crystal	space group	method	least direct gap within one spin by G0W0 from HSE06 [eV]	splitting of the conduction edge between the spins by G0W0 from HSE06 [eV]	band gap by G0W0 from HSE06 [eV]	splitting of the valence edge between the spins by G0W0 from HSE06 [eV]
Cu2 La1 O4	C2/c	G₀W₀@HSE06	2.16	0.05	2.16	0.90